Simulation summary

Q: What does rSCAN give for BiTe (F-43m)?
A: The energy relative to the rocksalt structure is 282.4 meV/atom.